{"compound": "MgMn2S4", "space_group": "#227", "method": "DFT (LDA)", "unit cell volume [Å³]": 929.1, "number of formula units Z": 8}
{"compound": "HgZnF4", "space_group": "#141", "method": "DFT-PBE", "volume of the unit cell [Å³]": 310.4, "number of formula units Z": 4, "volume per atom [Å³]": 12.93}
{"compound": "GeSiO4", "space_group": "#113", "method": "hybrid DFT (HSE06)", "unit cell volume [Å³]": 101.9, "number of formula units Z": 2}
{"compound": "Pb2HfTiO6", "space_group": "P4/mmm", "method": "DFT (r2SCAN)", "unit cell volume [Å³]": 131.4, "number of atoms in the cell": 10}
{"compound": "HfVB4", "space_group": "#71", "method": "PET-OMAD-S (machine-learned potential)", "unit-cell volume (Z = 2) [Å³]": 105.4}
{"compound": "MnPd15Sb4", "space_group": "#123", "method": "DFT (r2SCAN)", "unit cell volume (Z = 1) [Å³]": 319.8}
{"compound": "Y8Ge5Bi", "space_group": "I-4", "method": "DFT (r2SCAN)", "unit cell volume (Z = 2) [Å³]": 715.1, "volume per atom [Å³]": 25.54}
{"compound": "As2TeSe2", "space_group": "#12", "method": "DFT (r2SCAN)", "volume of the conventional unit cell [Å³]": 552.0, "number of formula units Z": 4, "volume per atom [Å³]": 27.60}
{"compound": "Cd5HgS6", "space_group": "#1", "method": "PET-OMat-S+D3(BJ) (machine-learned potential)", "unit cell volume [Å³]": 263.0, "number of formula units Z": 1}
{"compound": "InBiSe", "space_group": "#156", "method": "DFT-PBEsol", "volume of the unit cell [Å³]": 326.9, "number of formula units Z": 4, "volume per atom [Å³]": 27.25}
{"compound": "CsTlPbF6", "space_group": "#149", "method": "DFT (r2SCAN)", "volume of the conventional unit cell [Å³]": 211.3, "number of formula units Z": 1}
{"compound": "Sc2ClF5", "space_group": "#6", "method": "r²SCAN+rVV10", "cell volume (Z = 2) [Å³]": 302.1, "volume per atom [Å³]": 18.88}